{"formula": "amorphous Ta80Si15Nb5 oxide", "xc": "r2SCAN+rVV10", "remark": "a learned potential made the glass", "mass per unit volume [g cm⁻³]": 6.486, "Young's modulus E [GPa]": 86.164, "mean cation coordination number": 5.301, "average bond length [Å]": 1.909, "energy of formation ΔE_f [eV/atom]": -2.998}
{"formula": "Hg2Te3Zn", "sg": "P3m1", "case": "lithium on the mercury site (Li_Hg) (site 1 of 2), site fraction 1/8", "xc": "r2SCAN", "theoretical max. energy gap near E_F [eV]": 0.439, "theoretical highest occupied to lowest unoccupied eigenvalue gap [eV]": 0.000}